* SnGeSe2 (space group R3m), temperature: 300, bands: hse06, carriers: holes, doping: 19: AMSET without the carriers' screening of phonons (r2SCAN's bands fitted to HSE06's, with spin-orbit coupling) share of polar phonons in the pure crystal's scattering of holes at 300 K 65 %, rate at which polar phonons scatter holes in the pure crystal at 300 K 28.9 per ps, conductivity with 10¹⁹ holes per cm³ at 300 K by AMSET 228 S/cm, Seebeck coefficient with 10¹⁹ holes per cm³ at 300 K by AMSET 298 μV/K